Simulation summary

## C16H12N2O8PtS4 (P-1, no. 2), under 6 GPa pressure
rVV10 results
mean electron mass: 1.07 electron masses

## Ba2GaSnP (P21/m, no. 11)
r2SCAN+rVV10 results
rms displacement at 298 K (Ba, a): 0.128 Å
rms displacement at 298 K (Ba, b): 0.110 Å
rms displacement at 298 K (Ba, c): 0.111 Å
rms displacement at 298 K (Ga, a): 0.111 Å
rms displacement at 298 K (Ga, b): 0.108 Å
rms displacement at 298 K (Ga, c): 0.127 Å

## SnSi3O8 (P3, no. 143)
DFT-HSE06 results
calculated band gap: 5.49 eV

## Mn4FeCo10Si5 (R-3m, no. 166)
DFT-r2SCAN results
states at the Fermi level: 0.24 per eV per atom